DFT results

Task: estimate the SCAN+rVV10 result for BaCaBiF [P4/nmm].
Answer: unit cell volume (8 atoms) 239.2 Å³

Q: What does DFT-r2SCAN give for Be35Sn(CN2)36 [I-42m, No. 121]?
A: The cell volume V is 2785 Å³, the number of formula units Z is 2 and the volume per atom is 9.670 Å³.

Q: What does DFT-r2SCAN give for NaLi6BiO6 [R-3m, No. 166]?
A: The unit cell volume (hexagonal axes, 42 atoms) is 436.4 Å³.

Q: What does r2SCAN+rVV10 give for K4Ce3ThS8 [R-3m, No. 166]?
A: The volume of the unit cell (hexagonal axes) is 1329 Å³ and the number of formula units Z is 3.

Q: What does PBE+U give for BaMnGa4O8 [Imm2, No. 44]?
A: The unit cell volume (Z = 2) is 386.4 Å³ and the volume per atom is 13.80 Å³.

Task: estimate the PET-OMat-S (machine-learned potential) result for B4N2PAs [Cm, No. 8].
Answer: unit cell volume (16 atoms) 167.3 Å³

Q: What does HSE06+D3 give for TcP [F-43m, No. 216]?
A: The unit-cell volume (8 atoms) is 134.4 Å³.

Q: What does MACE-MPA-0 (machine-learned potential) give for kesterite-type Cu2ZnSnSe4?
A: The unit-cell volume (16 atoms) is 383.2 Å³.

Q: What does DFT-HSE06 give for ZnSnP2 [Pna21]?
A: The volume of the conventional unit cell (Z = 4) is 364.6 Å³.

Task: estimate the MACE-MPA-0 (machine-learned potential) result for K2TaNbO6 [Cm].
Answer: volume of the conventional unit cell (20 atoms) 268.1 Å³

Task: estimate the DFT-r2SCAN result for Na4Sn5Bi3 [R3m, No. 160].
Answer: cell volume V (hexagonal axes, 36 atoms) 1185 Å³

Task: estimate the DFT-r2SCAN result for CuZn2GaSe4 [I-4, No. 82].
Answer: cell volume V (16 atoms) 356.2 Å³ and volume per atom 22.26 Å³

Q: What does DFT-r2SCAN give for Na2MnSe3 [C2/m, No. 12]?
A: The unit cell volume (Z = 4) is 527.8 Å³.

Task: estimate the DFT-r2SCAN result for Th9In2As8 [R-3m].
Answer: volume of the conventional unit cell (hexagonal axes) 1562 Å³, number of atoms in the cell 57 and volume per atom 27.40 Å³

Task: estimate the DFT-PBEsol result for GaAl6NAs6 [Cm, No. 8].
Answer: unit cell volume (Z = 2) 574.9 Å³

Q: What does DFT-PBE give for zinc blende SiGe?
A: The unit-cell volume (8 atoms) is 176.8 Å³.

Task: estimate the r2SCANh result for K4Na2PAs [P-6m2, No. 187].
Answer: conventional cell volume 249.2 Å³ and number of formula units Z 1

Q: What does SevenNet-l3i5 (machine-learned potential) give for SnGeSeTe [Amm2, No. 38]?
A: The cell volume V (24 atoms) is 677.9 Å³.

Task: estimate the DFT-r2SCAN result for zinc blende CdS [F-43m, No. 216].
Answer: conventional cell volume 203.0 Å³, number of atoms in the cell 8 and volume per atom 25.38 Å³

Q: What does DFT-PBEsol give for GeSiO4 [Cmmm, No. 65]?
A: The unit cell volume (12 atoms) is 104.4 Å³.

Q: What does GFN1-xTB (tight binding) give for GaP [R-3m]?
A: The unit-cell volume (hexagonal axes) is 282.7 Å³ and the number of formula units Z is 6.

Q: What does optB86b-vdW give for Sr2Y2As3 [R-3m, No. 166]?
A: The cell volume (hexagonal axes) is 650.2 Å³, the number of atoms in the cell is 21 and the volume per atom is 30.96 Å³.

Q: What does DFT-r2SCAN give for Ra2Be4AsP3 [Amm2, No. 38]?
A: The cell volume (20 atoms) is 387.2 Å³.

Task: estimate the PBE+D3 result for MgGeN2 [R3m].
Answer: conventional cell volume (hexagonal axes, Z = 3) 145.7 Å³

Task: estimate the DFT-PBEsol result for BaAuZn3 [I4mm, No. 107].
Answer: volume of the conventional unit cell (Z = 2) 214.2 Å³

Task: estimate the DFT-PBEsol result for V3Cr3Si2 [R32].
Answer: unit cell volume (hexagonal axes) 282.5 Å³, number of formula units Z 3 and volume per atom 11.77 Å³

Q: What does DFT-r2SCAN give for Sr6Pt [Pnma, No. 62]?
A: The unit cell volume (28 atoms) is 1387 Å³.

Task: estimate the optB86b-vdW result for Tl3TaS4 [I-43m].
Answer: cell volume V (Z = 2) 451.5 Å³

Task: estimate the DFT (LDA) result for Mg3CdSe4 [P-43m, No. 215].
Answer: cell volume V (8 atoms) 210.5 Å³

Task: estimate the r2SCAN+D3(BJ) result for HfSnTiSe6 [Cm].
Answer: conventional cell volume 453.8 Å³ and number of formula units Z 2

Task: estimate the DFT-PBEsol result for In7AlSb8 [Amm2, No. 38].
Answer: cell volume 1086 Å³ and number of formula units Z 2

Q: What does r2SCAN+rVV10 give for RuRhInSb4 [P-1, No. 2]?
A: The cell volume (Z = 2) is 327.2 Å³.